* Zr4Ta2Si4C [C2/m]: AM05 (remark: doubtful: it includes the strain energy of another functional's geometry) formation energy referenced to the C2/m phases of Zr4Ta2C5 and Zr4Ta2Si5 44.60 meV per atom